K2PtS2 (space group Immm)
functional: PBEsol
ΔEf: -0.97 eV per atom

K4Pa3SnO12 (space group Im-3m)
functional: r²SCAN
ΔEf: -2.88 eV per atom

Ba3Sr (space group P-6m2)
functional: r²SCAN
ΔEf: -0.05 eV per atom

InNb2O6 (space group C2/m)
functional: r²SCAN
ΔEf: -2.51 eV per atom

ZnBe2S3 (space group I-4m2)
functional: HSE06
ΔEf: -1.09 eV per atom

Ba2CaYSe4 (space group P2/m)
functional: r2SCAN+rVV10
ΔEf: -2.27 eV per atom

CaSb2Te4 (space group R-3m)
functional: vdW-DF3-opt2
ΔEf: -0.53 eV per atom

Mg7FeSi4O16 (space group P-1)
functional: r2SCAN+U
ΔEf: -3.04 eV per atom